| Formula | Space group | Theory | B0 [GPa] |
|---|---|---|---|
| V6PdSb | Pm-3 | DFT (r2SCAN) | 134 |